compound  space group  case  theory  remark  result
hexagonal C(0001)/BeSe(110) interface  -  -  r2SCAN+rVV10  -  minimum distance across the interface d_min 3.47 Å; interface dipole potential -0.197 eV
Mg₁₄ScY  Cm  -  r2SCAN  -  crystallographic density D_x 2.09 g/cc; energy relative to competing phases 28 meV/atom; cohesive energy (E_coh) 2.01 eV per atom; DOS at the Fermi level 0.52 per eV per atom
B₂HfV₄  Cmmm  -  r2SCAN  -  density of states at the Fermi energy 0.50 per eV per atom
Ag₂AlInSc₄  R3̄m  -  PET-OMat-S (machine-learned potential)  -  lowest q = 0 optical phonon frequency ν_opt (minus sign if imaginary) 51.46 cm⁻¹
amorphous germanium-antimony-selenium (31 at.% Ge, 16 at.% Sb and 53 at.% Se)  -  -  r2SCAN+rVV10  a learned potential made the glass; this method failed its lab check; its conductivities tend to be low  harmonic (Allen-Feldman) thermal conductivity at 100 K 0.163 W/(m·K); harmonic (Allen-Feldman) thermal conductivity at 150 K 0.174 W/(m·K); harmonic (Allen-Feldman) thermal conductivity at 200 K 0.178 W/(m·K); harmonic (Allen-Feldman) thermal conductivity at 250 K 0.180 W/(m·K); harmonic (Allen-Feldman) thermal conductivity at 400 K 0.183 W/(m·K); harmonic (Allen-Feldman) thermal conductivity at 500 K 0.183 W/(m·K)
CeCuHf₂N₄  Cmcm  -  PBEsol+SOC  -  magnetization M 0.0 Bohr magnetons per atom
AgLuNi₄  F4̄3m  -  r2SCAN  -  crystallographic density D_x 10.65 g/cc; energy relative to competing phases 13 meV/atom; cohesive energy (E_coh) 4.58 eV per atom; DOS at the Fermi level 0.78 per eV per atom
Cu₂PtSc₄Zn  R3̄m  -  r2SCAN  -  DOS at the Fermi level (SOC included) 0.52 per eV per atom; cohesive energy including spin-orbit coupling 4.40 eV per atom
Cu₃Sr₄Zn  Pmm2  -  r2SCAN  -  K_0 27 GPa
corundum-type indium sesquioxide  -  substitutional arsenic impurity at the oxygen site (As_O), site fraction 1/24  PBEsol  -  total spin moment per cell 1.064 Bohr magnetons; largest on-site spin moment 0.354 Bohr magnetons
Cu₂PtTi  Pmm2  -  r2SCAN  -  largest local moment 0.39 Bohr magnetons; saturation magnetization 0.00 T; absolute spin polarisation at the Fermi level 0.00 %; energy by which FM order is favored over the best competing order -11 meV per magnetic atom
MnNbSi  P6̄2m  -  PBEsol+DMFT at 600 K with a fixed double counting, paramagnetic  -  DMFT gap in the paramagnetic phase 0.0 eV; DMFT mass renormalization 3.02; Sommerfeld coefficient γ per formula unit from DMFT 25.4 mJ/(mol K²); instantaneous local moment from dynamical mean-field theory 2.43 Bohr magnetons; local magnetic moment at long times in dynamical mean-field theory 1.51 Bohr magnetons